* NaRhS2 in R-3m: DFT-LDA hole mass (harmonic mean over directions) 1.308 m_e, shear modulus (Hill average) 38.52 GPa, Young's modulus (Hill average) 99.16 GPa, elastic constant C11 175.8 GPa, elastic constant C12 61.72 GPa